Calculated properties

At the GGA-PBEsol level, D022 Ni3Ta in I4/mmm shows a volume of the unit cell of 95.19 Å³ and a number of formula units Z of 2.

At the r²SCAN level, NbO4P in C2/c shows a unit cell volume (24 atoms) of 265.4 Å³.

At the r2SCAN+rVV10 level, Be2IrNdPt2 in Cccm shows a unit cell volume (Z = 4) of 359.3 Å³.

According to rVV10, Ga2SSe in P3m1 has a cell volume V of 191.7 Å³ and a number of atoms in the cell of 8.